First-principles data

With r2SCAN+U, we obtain for tetragonal MnLi2OF3 [#76] a cell volume of 286.7 Å³ and a number of formula units Z of 4.